Calculated properties

Ni5OF8 (space group No. 12) was studied in r²SCAN+U, where its cell volume equals 314.4 Å³, its number of atoms in the cell equals 28 and its volume per atom equals 11.23 Å³.
Within r2SCAN meta-GGA, Ni16TlAl10P2 (space group No. 123) is found to have a cell volume of 370.6 Å³ and a number of formula units Z of 1.
CoSb2O3I2 (space group P-1) was studied in r²SCAN+U+rVV10, where its cell volume (Z = 2) equals 373.6 Å³.
Within HSE06 hybrid DFT, BeMnAl2O6 (space group No. 62) is found to have a cell volume (Z = 4) of 336.0 Å³.
Within r²SCAN+rVV10, IrTaO5 (space group No. 2) is found to have a cell volume (14 atoms) of 159.6 Å³.
Sc2BBr2 (space group R-3m) was studied in rev-vdW-DF2, where its cell volume (hexagonal axes) equals 313.2 Å³ and its number of atoms in the cell equals 15.
KCuHfTe3 (space group No. 63) was studied in r²SCAN+rVV10, where its cell volume (24 atoms) equals 685.9 Å³ and its volume per atom equals 28.58 Å³.
Within r2SCAN meta-GGA, NaMnSe2 (space group R-3m) is found to have a cell volume (hexagonal axes, Z = 3) of 256.8 Å³.
Within r2SCAN meta-GGA, LaScTa2O8 (space group No. 82) is found to have a cell volume of 300.2 Å³ and a number of formula units Z of 2.
Within r²SCAN+rVV10, Bi3VO7 (space group No. 2) is found to have a cell volume of 659.6 Å³ and a number of atoms in the cell of 44.
Within DFT (PBEsol), Fe5CoNi (space group R3m) (remark: doubtful: the cells may be in different spin or electronic states, so their differences needn't come from the stated change) is found to have a cell volume (hexagonal axes, 21 atoms) of 213.1 Å³.
FeIrRhGe (space group No. 216) was studied in DFT (PBEsol), where its cell volume (16 atoms) equals 213.7 Å³.
Within r2SCAN meta-GGA, SrTaCl7 (space group No. 11) is found to have a cell volume of 458.4 Å³ and a number of formula units Z of 2.
Ni was studied in DFT (PBEsol), where its cell volume (4 atoms) equals 41.62 Å³ and its volume per atom equals 10.41 Å³.
HoRu2Sn2 (space group I4/mmm) was studied in DFT (PBEsol), where its cell volume equals 211.1 Å³ and its number of formula units Z equals 2.
CuAl3PN5 (space group P21) was studied in r2SCAN meta-GGA, where its cell volume (Z = 4) equals 402.8 Å³.